DFT results

| Compound | Symmetry | Method | Result |
|---|---|---|---|
| Na3Pm2YSe6 | C2/m | r²SCAN+rVV10 | volume 26 Å³ per atom |
| Pt2Se2ClF3 | P1 | vdW-DF3-opt1 | calculated band gap 1.5 eV |